At the r2SCAN meta-GGA level, the B2 MgAg (110) surface (Pm3̄m) shows an adsorption energy of H2O by r2SCAN of -0.63 eV, an adsorption energy of NH3 by r2SCAN of -0.80 eV and an adsorption energy of H2O less that of NH3 by r2SCAN of 0.169 eV.
At the r2SCAN+rVV10 level, I4mm BaSrTi2O6(110) [perovskite (100)] on I-42m Ag2ZnSnS4(001) shows a work of separation of 0.86 J/m², a shortest distance across of 2.53 Å and an interface dipole of 0.16 eV.